{"compound": "TiV on a-Al₂O₃", "method": "r²SCAN", "remark": "a learned potential made the glass", "workfunction of the detached gate metal [eV]": 3.63, "W_sep (unrelaxed) [J/m2]": 3.68}